DFT results

At the r2SCAN level, Nb₂V₂CoNi in Amm2, no. 38 shows a unit cell volume of 332.6 Å³ and a number of formula units Z of 4.

At the PBEsol level, V4C3Si in P63/mmc shows a unit cell volume (Z = 2) of 158.4 Å³.

At the BLYP level, LaCrH6 in R-3m (remark: doubtful: it relaxed to a cell whose proportions differ from the given one's by over 8%) shows a unit cell volume (hexagonal axes) of 244.1 Å³, a number of formula units Z of 3 and a volume per atom of 10.17 Å³.

According to r2SCAN, In₂Al₂P₃As in Amm2, no. 38 has a unit cell volume of 377.1 Å³ and a number of formula units Z of 2.

According to PBEsol, Sc3YAl2N6 in C2/m has a unit cell volume of 261.7 Å³, a number of formula units Z of 2 and a volume per atom of 10.91 Å³.

According to r2SCAN, Ge₆SiC in P3m1, no. 156 has a unit cell volume of 158.1 Å³, a number of formula units Z of 1 and a volume per atom of 19.76 Å³.

According to PBE, InGaAl₂O₆ in R3, no. 146 has a unit cell volume (hexagonal axes) of 303.5 Å³ and a number of formula units Z of 3.

According to rVV10, WSnS₂Te₂ in Cm, no. 8 has a unit cell volume of 318.4 Å³ and a number of formula units Z of 2.

According to r2SCAN+U, Cd₂VO₄ in P4₂/ncm, no. 138 has a unit cell volume (28 atoms) of 332.4 Å³.

At the r2SCAN+rVV10 level, Y₂C in Fd3̄m, no. 227 shows a unit cell volume of 1095 Å³ and a number of formula units Z of 16.

At the r2SCAN level, Sc6TeO12 in R-3 shows a unit cell volume (hexagonal axes, Z = 3) of 647.5 Å³.

According to MACE-MPA-0 (machine-learned potential), AlCoNiCu in Pmmm, no. 47 has a unit cell volume (Z = 1) of 46.35 Å³.

According to PBEsol, Ca₂SeTe in P6̄m2, no. 187 has a unit cell volume of 114.0 Å³ and a number of atoms in the cell of 4.

According to PBE, Pb2Si in Imm2 has a unit cell volume (Z = 4) of 419.2 Å³.

According to PBEsol, BiSbTe₃ in P2₁/m, no. 11 has a unit cell volume of 346.5 Å³ and a number of formula units Z of 2.

According to r2SCAN+rVV10, NdPSe4 in P-1 has a unit cell volume of 336.6 Å³, a number of atoms in the cell of 12 and a volume per atom of 28.05 Å³.

According to r2SCAN, CePdAs in P63/mmc has a unit cell volume of 130.7 Å³, a number of formula units Z of 2 and a volume per atom of 21.78 Å³.

At the PBEsol level, fcc YH₃ shows a unit cell volume (16 atoms) of 132.7 Å³.

According to PET-OMAD-S+D3(BJ) (machine-learned potential), Cs₄BaSr₃As₂Sb₂ in Fmm2, no. 42 has a unit cell volume of 1976 Å³ and a number of formula units Z of 4.

According to r2SCAN, MoPd₃ in R3̄m, no. 166 has a unit cell volume (hexagonal axes) of 180.0 Å³ and a number of atoms in the cell of 12.

According to PBEsol, La6SeSO6 in R3 has a unit cell volume (hexagonal axes) of 874.3 Å³, a number of formula units Z of 3 and a volume per atom of 20.82 Å³.

According to r2SCAN, Ga₂AlSbAs₂ in Pm, no. 6 has a unit cell volume of 297.2 Å³, a number of formula units Z of 2 and a volume per atom of 24.77 Å³.

At the HSE06 level, MnCdCl2 in C2/m (remark: doubtful: it relaxed to a cell whose proportions differ from the given one's by over 8%) shows a unit cell volume of 246.0 Å³ and a number of atoms in the cell of 8.

At the r2SCAN level, Zr₂Ru₃Ga₂ in C2/m, no. 12 shows a unit cell volume (14 atoms) of 228.9 Å³.